Simulation summary

C12H12F6N4Si (P-1) by r2SCAN+rVV10 shifted to the HSE06 gap -> zero-frequency electronic refractive index 1.73, optical permittivity ε_opt 2.98, real part of the complex refractive index at 589 nm 1.77, Δn (long-wavelength limit) 0.425, birefringence at a wavelength of 589 nm 0.485, Abbe value 22
GaSnTaO6 (P-31c) by r2SCAN shifted to the HSE06 gap -> zero-frequency electronic refractive index 2.07, optical permittivity ε_opt 4.27, real part of the complex refractive index at 589 nm 2.11, Δn (long-wavelength limit) 0.077, birefringence at a wavelength of 589 nm 0.079, Abbe value 33
TlV5Se8 (Cm) by r2SCAN shifted to the HSE06 gap -> zero-frequency electronic refractive index 3.79, optical permittivity ε_opt 14.4, real part of the complex refractive index at 589 nm 3.24, Δn (long-wavelength limit) 0.179, birefringence at a wavelength of 589 nm 0.476, direct absorption edge (α = 1 μm⁻¹) 0.90 eV
Cs3RbTe2 (P-4m2) by r2SCAN+rVV10 shifted to the HSE06 gap -> zero-frequency electronic refractive index 1.90, optical permittivity ε_opt 3.60, real part of the complex refractive index at 589 nm 2.02, Δn (long-wavelength limit) 0.001, birefringence at a wavelength of 589 nm 0.001, direct absorption edge (α = 1 μm⁻¹) 3.04 eV
Fe(NO3)3·5H2O (P-1) by r2SCAN+U+rVV10 shifted to the HSE06 gap -> zero-frequency electronic refractive index 1.64, optical permittivity ε_opt 2.68, real part of the complex refractive index at 589 nm 1.67, Δn (long-wavelength limit) 0.163, birefringence at a wavelength of 589 nm 0.174, Abbe value 29
Zn2In2S5 (R3m) by r2SCAN+rVV10 shifted to the HSE06 gap -> zero-frequency electronic refractive index 2.61, optical permittivity ε_opt 6.82, real part of the complex refractive index at 589 nm 2.83, Δn (long-wavelength limit) 0.183, birefringence at a wavelength of 589 nm 0.244, direct absorption edge (α = 1 μm⁻¹) 0.94 eV
Cs3Hg2Cl7 (I4/mmm) by r2SCAN+rVV10 shifted to the HSE06 gap -> zero-frequency electronic refractive index 1.87, optical permittivity ε_opt 3.49, real part of the complex refractive index at 589 nm 1.95, Δn (long-wavelength limit) 0.003, birefringence at a wavelength of 589 nm 0.011, direct absorption edge (α = 1 μm⁻¹) 2.89 eV
C10H6N2O4 (C2/c) by r2SCAN+rVV10 shifted to the HSE06 gap -> zero-frequency electronic refractive index 1.86, optical permittivity ε_opt 3.44, real part of the complex refractive index at 589 nm 1.94, Δn (long-wavelength limit) 0.395, birefringence at a wavelength of 589 nm 0.489, Abbe value 13
SrBi4Fe4TiO15 (Cm) by r2SCAN+U shifted to the HSE06 gap -> zero-frequency electronic refractive index 2.26, optical permittivity ε_opt 5.10, real part of the complex refractive index at 589 nm 2.35, Δn (long-wavelength limit) 0.110, birefringence at a wavelength of 589 nm 0.135, Abbe value 18
LaMnInTe3 (Pnma) by r2SCAN+rVV10 shifted to the HSE06 gap -> zero-frequency electronic refractive index 3.25, optical permittivity ε_opt 10.6, real part of the complex refractive index at 589 nm 4.19, Δn (long-wavelength limit) 0.014, birefringence at a wavelength of 589 nm 0.345, direct absorption edge (α = 1 μm⁻¹) 1.75 eV
SrSnSe2 (Pmc21) by r2SCAN+rVV10 shifted to the HSE06 gap -> zero-frequency electronic refractive index 3.32, optical permittivity ε_opt 11.1, real part of the complex refractive index at 589 nm 3.86, Δn (long-wavelength limit) 0.763, birefringence at a wavelength of 589 nm 1.221, direct absorption edge (α = 1 μm⁻¹) 0.88 eV
Ruddlesden–Popper Ho2Ti2O5S2 by r2SCAN shifted to the HSE06 gap -> zero-frequency electronic refractive index 2.38, optical permittivity ε_opt 5.69, real part of the complex refractive index at 589 nm 2.51, Δn (long-wavelength limit) 0.050, birefringence at a wavelength of 589 nm 0.072, direct absorption edge (α = 1 μm⁻¹) 2.75 eV
Mg4FeO5 (P-1) by r2SCAN+U shifted to the HSE06 gap -> zero-frequency electronic refractive index 1.80, optical permittivity ε_opt 3.23, real part of the complex refractive index at 589 nm 1.82, Δn (long-wavelength limit) 0.026, birefringence at a wavelength of 589 nm 0.032, Abbe value 40
Gd3MnAlS7 (P63) by r2SCAN shifted to the HSE06 gap -> zero-frequency electronic refractive index 2.49, optical permittivity ε_opt 6.19, real part of the complex refractive index at 589 nm 2.63, Δn (long-wavelength limit) 0.024, birefringence at a wavelength of 589 nm 0.041, Abbe value 12
Cs3Yb(SO4)3 (Cc) by r2SCAN shifted to the HSE06 gap -> zero-frequency electronic refractive index 1.51, optical permittivity ε_opt 2.29, real part of the complex refractive index at 589 nm 1.52, Δn (long-wavelength limit) 0.005, birefringence at a wavelength of 589 nm 0.006, Abbe value 69
SrS3 (Aea2) by r2SCAN+rVV10 shifted to the HSE06 gap -> zero-frequency electronic refractive index 2.25, optical permittivity ε_opt 5.05, real part of the complex refractive index at 589 nm 2.40, Δn (long-wavelength limit) 0.118, birefringence at a wavelength of 589 nm 0.116, direct absorption edge (α = 1 μm⁻¹) 2.45 eV